First-principles data

Compound & Space group & System & Method & Ionisation energy of the defect's deepest level with respect to the nearer band edge (HSE06) [eV] \\
\hline
Ba$_{2}$Ti$_{3}$O$_{8}$ & C2/m, No. 12 & Hf replacing Ba & the study of a defect in HSE06 (with r2SCAN's lattice and size correction) & 1.00 \\